Task: estimate the r2SCAN+rVV10 result for Sr2La2O5 (strontium lanthanum oxide) (Cmce).
Answer: unit-cell volume 567.4 Å³ and number of atoms in the cell 36

Task: estimate the r2SCAN result for Au2AgSb2Sn (P-4m2).
Answer: unit-cell volume (Z = 1) 146.2 Å³

Q: What does PET-MAD-S 1.6 (machine-learned potential) give for vanadium mononitride (Fm-3m)?
A: The unit-cell volume is 69.18 Å³ and the number of atoms in the cell is 8.

Q: What does r2SCAN give for Sr16V12O39 (strontium vanadium oxide) (P1)?
A: The unit-cell volume is 830.1 Å³ and the number of formula units Z is 1.

Q: What does r2SCAN give for V2CoH6 (vanadium cobalt hydride) (Immm)?
A: The unit-cell volume is 113.0 Å³, the number of atoms in the cell is 18 and the volume per atom is 6.280 Å³.

Q: What does r2SCAN give for lithium metaphosphate (P4122)?
A: The unit-cell volume is 267.2 Å³ and the number of atoms in the cell is 20.

Q: What does HSE06 give for half-Heusler PtScSb (F-43m)?
A: The unit-cell volume is 254.4 Å³ and the number of formula units Z is 4.

Task: estimate the N12 result for the Zr-Al-Zn compound ZrAlZn (I4mm).
Answer: unit-cell volume 104.3 Å³, number of atoms in the cell 6 and volume per atom 17.38 Å³

Q: What does r2SCAN give for YbBaSi4N7 (P63mc)?
A: The unit-cell volume (26 atoms) is 308.6 Å³ and the volume per atom is 11.87 Å³.

Task: estimate the LDA result for Cd2Cs2BrCl5 (Cm).
Answer: unit-cell volume 552.7 Å³, number of atoms in the cell 20 and volume per atom 27.63 Å³

Q: What does GFN1-xTB (tight binding) give for Mo2W2Se7Te (Pm) (remark: doubtful: it relaxed to a cell whose proportions differ from the given one's by over 8%)?
A: The unit-cell volume is 231.8 Å³ and the number of atoms in the cell is 12.

Q: What does PBEsol give for B82-AlZr2 (P63/mmc)?
A: The unit-cell volume is 119.8 Å³, the number of formula units Z is 2 and the volume per atom is 19.96 Å³.

Task: estimate the r2SCAN result for Ag3AuSe2 (silver gold selenide) (R32).
Answer: unit-cell volume (hexagonal axes, 18 atoms) 401.3 Å³

Task: estimate the r2SCAN result for the Ta-Zr-Ru compound Ta6ZrRu (I4/mmm).
Answer: unit-cell volume 283.8 Å³, number of atoms in the cell 16 and volume per atom 17.74 Å³

Task: estimate the PET-OMat-S (machine-learned potential) result for ScTaPd2Ge2 (scandium tantalum palladium germanide) (R3m).
Answer: unit-cell volume (hexagonal axes, 18 atoms) 337.7 Å³ and volume per atom 18.76 Å³

Q: What does r2SCAN give for VMnAs2 (vanadium manganese arsenide) (Pnnm)?
A: The unit-cell volume is 135.8 Å³ and the number of formula units Z is 2.

Q: What does PBEsol give for rock-salt lead(II) selenide?
A: The unit-cell volume (Z = 4) is 226.3 Å³.

Task: estimate the r2SCAN result for FrKMnF5 (Pmmm).
Answer: unit-cell volume (8 atoms) 158.3 Å³

Task: estimate the r2SCAN+D3(BJ)-ATM+SOC result for Sr2Au3Sn (R-3m).
Answer: unit-cell volume (hexagonal axes) 423.8 Å³ and number of atoms in the cell 18

Task: estimate the PBEsol result for SiC (R3m).
Answer: unit-cell volume (hexagonal axes, Z = 12) 251.5 Å³

Task: estimate the PBEsol result for the Sc-In-Al-Ga compound Sc8In2AlGa (Imm2).
Answer: unit-cell volume 510.9 Å³ and number of formula units Z 2

Task: estimate the PET-OMat-S (machine-learned potential) result for GeSi2N4 (P21/m).
Answer: unit-cell volume 158.0 Å³ and number of formula units Z 2

Task: estimate the r2SCAN+U result for ScV2O6 (scandium vanadium oxide) (P21).
Answer: unit-cell volume (18 atoms) 191.3 Å³

Q: What does r2SCAN give for Ca5Al2S8 (calcium aluminum sulfide) (P-4)?
A: The unit-cell volume (Z = 1) is 359.7 Å³.